DFT results

| crystal | symmetry | functional | result |
|---|---|---|---|
| orthorhombic Sn6GaMg5 | Cmmm | r2SCAN | colour CIELAB (L*) 91; colour CIELAB (a*) 0.00; colour CIELAB (b*) 1; colour CIELAB (C*) 1 |
| tetragonal AgGdOSe | P4/nmm | r2SCAN | lowest optical phonon at the zone centre (negative if imaginary) 30.35 cm⁻¹ |